Calculated properties

At the r²SCAN level, tetragonal Ga$_2$Rh$_3$Nb (P4/mmm) shows a B$_0$ of 226 GPa.
At the HSE06 level, triclinic VOF$_2$ (P1) shows a max. abs. magnetic moment per V atom (within atomic spheres) of 0.79 μB and a max. abs. magnetic moment per O atom (within atomic spheres) of 0.13 μB.